Calculated properties

2H-gadolinium(II) iodide was studied in r²SCAN+rVV10, where its formation energy equals -1.53 eV per atom. TaVPt2Al2 (P-4m2) was studied in PBEsol, where its lowest optical phonon at the zone centre (negative if imaginary) equals 113.5 cm⁻¹. Within r²SCAN+rVV10 with HSE06 band edges, a Ni2B (101) contact to trigonal La2O3 (0001) (remark: this method failed a lab check: a barrier's change between two metals on one substrate) is found to have an electron barrier of 2.41 eV and a hole barrier of 2.87 eV. V2CuGa (P4/mmm) was studied in HSE06, where its lowest optical phonon at the zone centre (negative if imaginary) equals 189.5 cm⁻¹. MoS2SeTeW (No. 156) was studied in r²SCAN+rVV10, where its colour CIELAB (L*) equals 69, its colour CIELAB (a*) equals 1, its colour CIELAB (b*) equals -4 and its colour CIELAB (C*) equals 4. Within r²SCAN and r²SCAN+rVV10, BO3Sb (No. 9) (remark: signs depend on the cell's orientation) is found to have an electrons' part of the Pockels coefficient (r33) of -2.40 pm/V, an electrons' part of the Pockels coefficient (r51) of -1.01 pm/V, an electrons' part of the Pockels coefficient (r13) of -0.87 pm/V, an electrons' part of the Pockels coefficient (r23) of -0.32 pm/V, an electrons' part of the Pockels coefficient (r42) of -0.37 pm/V and an electrons' part of the Pockels coefficient (r21) of -1.02 pm/V. S3TeW2 (No. 187) was studied in r²SCAN+rVV10, where its bulk modulus equals 56 GPa. C2Cl4N3P (No. 63) was studied in GW (G0W0 from HSE06), where its calculated smallest direct gap equals 6.540 eV.